Computed values

DFT (r2SCAN) gives cubic Al<sub>4</sub>Sb<sub>3</sub>As in Pm-3m a unit-cell volume of 178.0 Å³ and a number of formula units Z of 1.